First-principles data

r²SCAN predicts that Pr2Fe2O3S2 (I4/mmm, tetragonal) has an elastic constant (C11) of 207 GPa, an elastic constant (C12) of 87.2 GPa, an elastic constant (C13) of 57.5 GPa, an elastic constant (C33) of 107 GPa, an elastic constant (C44) of 39.8 GPa and an elastic constant (C66) of 70.7 GPa. r²SCAN gives CuZn4 (Cm) a states at the Fermi level of 0.22 per eV per atom. r²SCAN gives Sc2AlSi (Amm2, orthorhombic) a bulk modulus of 89 GPa. r²SCAN predicts that VMoIrSi (F-43m) has an electrons per atom (filled shells, V 3d) of 3.7, a band centre from the Fermi level (filled shells, V 3d) of -2.76 eV, an electrons per atom (filled shells, Mo 4d) of 5.7, a band centre from the Fermi level (filled shells, Mo 4d) of -2.50 eV, an electrons per atom (filled shells, Ir 5d) of 8.0 and a band centre from the Fermi level (filled shells, Ir 5d) of -4.12 eV. r²SCAN gives the neutral point defect V_Mn in MnZn2O3 (Cc, monoclinic) (36-atom supercell, elemental reference states) a defect formation energy of 4.2 eV. HSE06 gives Sb substituting for P (site 2 of 2) in CaP2N4 (Cc) (1 in 8) a substitution energy of 4.3 eV. r²SCAN predicts that Mg2Al3TiS8 (R-3m, rhombohedral) (at 600 kelvin) has a frequency below which heat is carried in 100 nm grains (50%) of 80 cm-1 and a frequency below which heat is carried in 100 nm grains (90%) of 237 cm-1. r²SCAN gives Mo2VSe2Te4 (P3m1, trigonal) a net moment of 0.1 μB per atom. HSE06 predicts that C3H11NO7P2Zn (P-1, triclinic) has a calculated band gap of 7.0 eV. r²SCAN predicts that MnPdS2 (R-3m, rhombohedral) has a bulk modulus of 70 GPa. r²SCAN predicts that FeCr2SeS3 (Imm2, orthorhombic) has a magnetisation of 0.18 T. HSE06 predicts that the N_O-N_O associate in wurtzite zinc oxide has a net spin moment (charge +2) of 0 μB, a net spin moment (charge -1) of 1 μB and a net spin moment (charge -2) of 0 μB.